Computed values

Formula & Symmetry & Case & Functional & Conduction band minimum below the vacuum level [eV] \\
\hline
NiSnTeO$_6$ & P$\bar{3}$1c & (0001) surface plane, top layer half a plane of NiTe, then 3 O, from the bulk band edges & HSE & 5.44 \\
PbSe$_2$ & Pa$\bar{3}$ & (111) surface plane, top layer half a plane of Pb, then Se, from the bulk band edges & HSE & 2.74 \\
In$_2$Te$_2$S & Imm2 & (130) surface plane, top layer In, then Te, from the bulk band edges & r2SCAN+rVV10 & 4.85 \\
Ti$_6$Ga$_2$O & Fm$\bar{3}$m & (111) surface plane, top layer half a plane of O, then Ti$_3$Ga, from the bulk band edges & HSE & 4.33 \\